Calculated properties

r2SCAN+rVV10 predicts that FeTm₆Sb₂ (No. 189) has a 5d-projected electron count per Tm site in the occupied bands of 2.1, a normalized first moment of the occupied Tm 5d projected density of states about EF of -1.79 eV, a 3d-projected electron count per Fe site in the occupied bands of 6.7, a normalized first moment of the occupied Fe 3d projected density of states about EF of -2.44 eV, a 5s-projected electron count per Sb site in the occupied bands of 1.5 and a normalized first moment of the occupied Sb 5s projected density of states about EF of -9.94 eV. r2SCAN+rVV10 gives VNaCs₂Se₄ (No. 11) a mean atoms-in-molecules (AIM) basin volume for Cs of 39.3 Å^3, a mean atoms-in-molecules (AIM) basin volume for Na of 9.8 Å^3, a mean atoms-in-molecules (AIM) basin volume for V of 10.8 Å^3 and a mean atoms-in-molecules (AIM) basin volume for Se of 42.1 Å^3.